Computed values

Q: What does GGA-PBE give for Cd$_3$Zn$_2$Se$_4$Te in Cm, monoclinic?
A: The unit cell volume is 567.2 Å³ and the number of formula units Z is 2.

Q: What does r²SCAN give for Ba$_2$LaInO$_5$ in Pna2$_1$, orthorhombic?
A: The unit cell volume (36 atoms) is 641.2 Å³.